First-principles data

| Compound | Space group | Theory | Result |
|---|---|---|---|
| KLi2P | Pmmn | r2SCAN meta-GGA | unit cell volume 173.5 Å³; number of formula units Z 2 |
| Bi2Ca2O2Pb3 | P-4m2, tetragonal | vdW-DF-cx | conventional cell volume 235.8 Å³; number of formula units Z 1 |